{"formula": "ZrO2 (101) [P42/nmc]/YVO4 (100) [I41/amd]", "xc": "r²SCAN+rVV10 with HSE06 band edges", "Ev(ZrO2) - Ev(YVO4) [eV]": -0.05, "Ec(ZrO2) - Ec(YVO4) [eV]": 1.19}
{"formula": "MgCl2 (0001) [P-3m1]/CsICl2 (01-12) [R-3m]", "xc": "r²SCAN+rVV10 with HSE06 band edges", "Ev(MgCl2) - Ev(CsICl2) [eV]": -2.17, "Ec(MgCl2) - Ec(CsICl2) [eV]": 1.63}
{"formula": "CdP2 (100) [Pna21]/Sr3V2O8 (01-15) [R-3m], coincidence cell 2", "xc": "r²SCAN+rVV10 with HSE06 band edges", "Ev(CdP2) - Ev(Sr3V2O8) [eV]": 3.24, "Ec(CdP2) - Ec(Sr3V2O8) [eV]": 0.121}
{"formula": "Si (100) [Fd-3m]/Sr4As2O (001) [I4/mmm]", "xc": "r²SCAN+rVV10 with HSE06 band edges", "Ev(Si) - Ev(Sr4As2O) [eV]": 0.31, "Ec(Si) - Ec(Sr4As2O) [eV]": -0.32}
{"formula": "GdNbO4 (110) [C2/c]/CaSnF6 (01-12) [R-3]", "xc": "r²SCAN+rVV10 with HSE06 band edges", "remark": "4f levels left out", "Ev(GdNbO4) - Ev(CaSnF6) [eV]": 3.98, "Ec(GdNbO4) - Ec(CaSnF6) [eV]": 1.19}
{"formula": "GaAs (100) [F-43m]/HoN (100) [Fm-3m]", "xc": "r²SCAN+rVV10 with HSE06 band edges", "remark": "4f levels left out", "Ev(GaAs) - Ev(HoN) [eV]": 0.916, "Ec(GaAs) - Ec(HoN) [eV]": 1.39}
{"formula": "As2S3 (010) [P21/c]/Al2O3 (0001) [R-3c]", "xc": "r²SCAN+rVV10 with HSE06 band edges", "Ev(As2S3) - Ev(Al2O3) [eV]": 0.210, "Ec(As2S3) - Ec(Al2O3) [eV]": -5.28}
{"formula": "Fm-3m Li2Te(110) on F-43m CdTe(110)", "xc": "r²SCAN+rVV10 with HSE06 band edges", "Ev(Li2Te) - Ev(CdTe) [eV]": -0.41, "Ec(Li2Te) - Ec(CdTe) [eV]": 1.22}